At the r²SCAN level, amorphous Nb70Si30 (remark: a learned potential made the glass; not converged) shows a Seebeck coefficient at 300 K of 1.4 μV K⁻¹.